First-principles data

We ran r²SCAN on V2Ni4Pt3 (P-1) and found that its energy above hull is 81 meV/atom, its cohesive energy is 5.31 eV/atom, its states at Fermi level is 1.01 per eV per atom, its unenhanced Sommerfeld coefficient is 21.51 mJ/(mol K²), its density is 13.46 g/cm³ and its formation energy with spin-orbit coupling is -0.309 eV/atom.

We ran r²SCAN+rVV10 on Cs8PaO6 (No. 148) and found that its energy above hull is 0.0 meV/atom, its cohesive energy is 3.95 eV/atom, its states at Fermi level is 0.13 per eV per atom, its unenhanced Sommerfeld coefficient is 4.7 mJ/(mol K²), its density is 4.43 g/cm³ and its formation energy with spin-orbit coupling is -1.944 eV/atom.

When Ti2FeCo (Fm-3m) is calculated with r²SCAN, the energy above hull is 0.0 meV/atom, the cohesive energy is 5.01 eV/atom, the states at Fermi level is 0.44 per eV per atom, the unenhanced Sommerfeld coefficient is 4.20 mJ/(mol K²) and the density is 6.60 g/cm³.

When Co7Ga (No. 139) is calculated with PBEsol+DMFT, the electronic heat capacity coefficient γ is 77.424 mJ/(mol K²).

When Cu2ZnSiTe3S (No. 8) is calculated with r²SCAN, the vibrational entropy (50 K) is 41.6 J/(mol K), the vibrational entropy (100 K) is 111.2 J/(mol K), the vibrational entropy (200 K) is 218.4 J/(mol K), the vibrational entropy (298 K) is 290.4 J/(mol K), the vibrational entropy (600 K) is 424.8 J/(mol K) and the vibrational entropy (1000 K) is 525.6 J/(mol K).

We ran r²SCAN on ScPS (No. 62) and found that its energy above hull is 83 meV/atom, its cohesive energy is 4.97 eV/atom, its states at Fermi level is 0.04 per eV per atom, its unenhanced Sommerfeld coefficient is 0.30 mJ/(mol K²) and its density is 3.51 g/cm³.

When Eu3Cu8Sn4 (No. 186) is calculated with r²SCAN, the energy above hull is 15 meV/atom, the cohesive energy is 3.71 eV/atom, the states at Fermi level is 0.53 per eV per atom, the unenhanced Sommerfeld coefficient is 18.9 mJ/(mol K²), the density is 8.44 g/cm³ and the formation energy with spin-orbit coupling is -0.335 eV/atom.

When gamma-Ni31Si12 is calculated with r²SCAN, the energy above hull is 2 meV/atom, the cohesive energy is 5.12 eV/atom, the states at Fermi level is 0.57 per eV per atom, the unenhanced Sommerfeld coefficient is 57.6 mJ/(mol K²) and the density is 7.82 g/cm³. Experiment gives it a density of 7.58 g/cm³ (γ, Ni31Si12 type).